formula, space group, theory, result
KYCdSe₃, Cmcm, r2SCAN+rVV10, Cd–Se nearest-neighbor distance 2.59 Å; Y–Se nearest-neighbor distance 2.89 Å; K–Se nearest-neighbor distance 3.30 Å
TiF, R-3m, r2SCAN+U+rVV10, Ti–F nearest-neighbor distance 2.11 Å
MgRhPdSb, F4̄3m, r2SCAN, Mg–Pd nearest-neighbor distance 2.77 Å; Mg–Rh nearest-neighbor distance 2.77 Å; Rh–Sb nearest-neighbor distance 2.77 Å
La₂O₂(CO₃) (lanthanum oxycarbonate), Cmcm, r2SCAN, C–O nearest-neighbor distance 1.28 Å; La–O nearest-neighbor distance 2.43 Å
BaSrCuTe₃, Cmcm, r2SCAN+rVV10, Cu–Te nearest-neighbor distance 2.63 Å; Sr–Te nearest-neighbor distance 3.21 Å; Ba–Te nearest-neighbor distance 3.46 Å
Ti₆VBi, Amm2, r2SCAN, Ti–V nearest-neighbor distance 2.75 Å; nearest-neighbour Ti–Ti distance 2.76 Å; Ti–Bi nearest-neighbor distance 2.88 Å
LaMgZnGa₂, I4̄m2, r2SCAN, nearest-neighbour Ga–Ga distance 2.49 Å; Mg–Ga nearest-neighbor distance 2.67 Å; Zn–Ga nearest-neighbor distance 2.67 Å; La–Ga nearest-neighbor distance 3.31 Å
BaCaFeSe₃, Cmcm, r2SCAN+rVV10, Fe–Se nearest-neighbor distance 2.42 Å; Ca–Se nearest-neighbor distance 2.87 Å; Ba–Se nearest-neighbor distance 3.25 Å